## monoclinic Ga2Cs2As2O in C2/m, #12, evaluated at temperature T = 300 K
r2SCAN+rVV10 results
frequency below which phonons contribute 50% of κ_L in 100 nm grains: 47 cm⁻¹
frequency below which phonons contribute 90% of κ_L in 100 nm grains: 134 cm⁻¹

## triclinic AsTe in P-1, #2, evaluated at temperature T = 300 K
r2SCAN+rVV10 results
median mean free path of heat carriers: 11 nm
median velocity of the phonons responsible for heat conduction: 1.4 km s⁻¹
median lifetime of heat-carrying phonons: 7.3 ps

## Y2IrPdSi4 in Amm2
r2SCAN meta-GGA results
reflectivity at 450 nm: 44 %
reflectivity at 550 nm: 52 %
reflectivity at 633 nm: 49 %
reflectivity at 650 nm: 49 %

## tetragonal Mo2V in I4/mmm, #139
r2SCAN meta-GGA results
heat of formation: -0.1 eV per atom